Computed values

- HfAuIn (F-43m): r2SCAN (remark: signs depend on the cell's orientation) linear electro-optic coefficient r41 1.97 pm/V
- ordered Ba₀.₇₅Sr₀.₂₅Si₂O₂N₂ (P1, #1): r2SCAN (remark: signs depend on the cell's orientation) linear electro-optic coefficient r53 -0.73 pm/V, linear electro-optic coefficient r31 -0.63 pm/V, linear electro-optic coefficient r61 -0.44 pm/V, linear electro-optic coefficient r21 -0.40 pm/V, linear electro-optic coefficient r51 -0.24 pm/V, linear electro-optic coefficient r62 -0.23 pm/V